| Formula | Symmetry | Case | Functional | Remark | Result |
|---|---|---|---|---|---|
| monoclinic Ag$_{2}$GaZn$_{8}$ | C2/m | - | DFT (r2SCAN) | - | calculated band gap 0.00 eV |
| Janus SSeSn | - | Se-on-Sn antisite (Se$_{\mathrm{Sn}}$), under the most favorable growth conditions for the defect | r²SCAN+rVV10 with HSE06 band edges | further charges may be stable | formation energy in the 0 charge state with the Fermi level at the valence band maximum 0.75 eV |
| NbRu3Ga2 | P4/mmm | - | DFT (r2SCAN) | - | niobium electric field gradient (V$_{zz}$) 4.40 ×10²¹ V/m²; EFG asymmetry parameter η at the Nb site 0.00; size of the Nb NMR quadrupolar coupling C$_{Q}$ 34.1 MHz; highest nuclear quadrupole resonance frequency of niobium 5.68 MHz; gallium electric field gradient (V$_{zz}$) -1.14 ×10²¹ V/m²; EFG asymmetry parameter η at the Ga site 0.00 |
| tetragonal AsCaGeRu$_{2}$ | I4mm | lattice fixed to that of SrRu$_{2}$GeAs | DFT (r2SCAN) | - | resistivity ρ at 300 K 31.9 μΩ cm |
| KYbO2 | P63/mmc | - | r²SCAN shifted to the HSE06 gap | - | long-wavelength limit of the optical refractive index n$_{∞}$ 1.73; high-frequency relative permittivity 2.99; index of refraction n for 589 nm light 1.75; birefringence Δn at long wavelengths 0.073; refractive-index anisotropy at 589 nm 0.079; ν$_{d}$ 63 |
| a-Ge–Si–Sb–S (28 at.% Ge, 6 at.% Si, 29 at.% Sb and 37 at.% S) | - | - | r²SCAN+rVV10 | a learned potential made the glass; this method failed its lab check; its conductivities tend to be low | vibrational thermal conductivity at 600 K in the Allen–Feldman model 0.173 W m-1 K-1 |
| hexagonal CGe$_{3}$Tm$_{5}$ | P6$_{3}$/mcm | - | DFT (r2SCAN) | - | optical reflectivity R at 450 nm 47 %; optical reflectivity R at 550 nm 42 %; optical reflectivity R at 633 nm 40 %; optical reflectivity R at 650 nm 40 % |
| C22H8F14N2O4 | P-1 | - | hybrid DFT (HSE06) | - | calculated band gap 2.76 eV |
| orthorhombic P$_{2}$Ti | Pnma | - | DFT (r2SCAN) | - | dω/dP of the highest-frequency phonon 4.0 cm-1/GPa; Grüneisen parameter γ$_{i}$ of the highest-wavenumber mode 1.28; min. Grüneisen γ (modes ≥ 50 cm-1) 0.6; bulk modulus 135 GPa |
| monoclinic C$_{3}$Mn$_{2}$Zr$_{2}$ | C2/m | - | r²SCAN+SOC | - | Zr orbital moment for magnetization along the b axis 0.000 μB |
| rhombohedral AgF$_{6}$Pt | R$\bar{3}$ | initialized in the R$\bar{3}$ phase | RPA@r²SCAN | - | E$_{f}$ -1.20 eV per atom |
| monoclinic PtSnSr$_{2}$ | P2$_{1}$/m | - | DFT (r2SCAN) | - | nearest-neighbour bond length d(Pt–Sn) 2.68 angstrom; nearest-neighbour bond length d(Sr–Pt) 3.06 angstrom |
| Ba4Te3O | Pm-3m | - | DFT-PBEsol | - | polycrystalline shear wave velocity 1.968 km s⁻¹; Debye temperature from elastic wave velocities 193.6 K |
| tetragonal B$_{2}$CaNRh$_{2}$ | I4/mmm | - | DFT (r2SCAN) | - | unscreened intraband plasma energy 4.82 eV; minimum Drude plasma frequency over polarization directions 2.94 eV; lowest plasmon energy 14.49 eV; −ε$_{1}$/ε$_{2}$ at 633 nm 0.03; percentage of solar radiation absorbed by an opaque slab 46 %; daylight transmittance of a 10 nm film 32 % |
| monoclinic ordered Ge$_{0.5}$Si$_{0.5}$ | P2$_{1}$ | - | DFT (r2SCAN) | - | m$_{e}$* (DOS) 0.49 m₀; 300 K effective density of conduction-band states N$_{C}$ 8.7e+18 cm^-3; gap to the next-higher conduction band 0.00 eV; m$_{h}$* 0.28 m₀; density-of-states mass m$_{d}$* for holes 0.70 m₀; 300 K effective density of valence-band states N$_{V}$ 1.5e+19 cm^-3 |
| orthorhombic ordered Sn$_{0.25}$Ge$_{0.75}$O$_{2}$ | Immm | O monovacancy (V$_{\mathrm{O}}$), 4j site at (0.5, 0, 0.31), most favorable growth conditions for the defect | r²SCAN with HSE06 band edges | - | formation energy in the +2 charge state with the Fermi level at the valence band maximum -3.62 eV; formation energy in the 0 charge state with the Fermi level at the valence band maximum 2.16 eV |
| rhombohedral Bi$_{2}$S$_{4}$Sn$_{3}$Te$_{2}$ | R$\bar{3}$m | electrons in the conduction band | r²SCAN+SOC | The undoped crystal's own electrons and holes change the coefficient by 10 μV/K or more up to 10¹⁹ per cm³ at 300 K, up to 10¹⁹ at 600 K and up to 10²⁰ at 900 K, and the second set's often at heavier doping and lower temperature too. Those values, of which some even have their sign reversed, hang on the gap, and on giving electrons and holes the same relaxation time. r2SCAN usually makes a gap too narrow. HSE06 gives these bands a gap of 0.12 eV | thermopower at 300 K for a doping level of 1e+18 cm⁻³ 29 uV/K; thermopower at 300 K for a doping level of 1e+19 cm⁻³ -102 uV/K; thermopower at 300 K for a doping level of 1e+20 cm⁻³ -37 uV/K |
| monoclinic Ba$_{2}$FeN$_{2}$ | C2/m | - | r²SCAN shifted to the HSE06 gap | - | long-wavelength limit of the optical refractive index n$_{∞}$ 2.87; high-frequency relative permittivity 8.23; index of refraction n for 589 nm light 3.09; birefringence Δn at long wavelengths 0.581; refractive-index anisotropy at 589 nm 0.375; direct absorption edge (α = 1 μm⁻¹) 1.48 eV |
| orthorhombic As$_{2}$BaCaMg | Cmc2$_{1}$ | - | DFT (r2SCAN) | - | powder d$_{eff}$ 15.6 pm/V; max. d$_{SHG}$ (all polarizations parallel) 32.7 pm/V; Miller's delta 0.044 pm/V |
| cubic Cu$_{3}$Er$_{3}$Sb$_{4}$ | I$\bar{4}$3d | - | HSE06+D3 | - | ρ$_{calc}$ 9.73 g/cm^3; ΔE vs. competing phases -48 meV per atom |
| Fe28Ga5Te8 | P4/m | - | DFT (r2SCAN) | - | maximum local magnetic moment 3.01 μB; volume magnetization μ$_{0M}$ 1.22 T; magnitude of the spin polarisation P at the Fermi energy 19 %; energy of the lowest non-ferromagnetic order relative to the ferromagnetic state 32 meV per magnetic atom |
| tetragonal Cu$_{2}$Pt$_{3}$Rh | P4/mmm | - | DFT (r2SCAN) | - | shear modulus 84.5 GPa; Young's modulus 225 GPa; Poisson ratio 0.33; ρ$_{calc}$ 16.3 g/cm^3; bulk modulus 226 GPa; universal anisotropy factor A$_{U}$ 0.73 |
| orthorhombic O$_{4}$Sc$_{2}$Y | Cmcm | - | DFT (r2SCAN) | - | second-order elastic constant C$_{44}$ 101 GPa; second-order elastic constant C$_{55}$ 86.1 GPa; second-order elastic constant C$_{66}$ 124 GPa |
| BaRu2BGe2 | P4/mmm | - | DFT (r2SCAN) | - | electronic DOS in a window of about ±0.2 eV centered on the Fermi energy 0.272 states/eV per atom; direction-averaged ω$_{p}$ 3.457 eV; intraband plasma energy for polarisation parallel to the basal plane 3.766 eV; Drude plasma energy ħω_p along the c axis 2.737 eV; orientation-averaged ρλ product 23.69 10⁻¹⁶ Ω m²; in-plane ρλ product 20.06 10⁻¹⁶ Ω m² |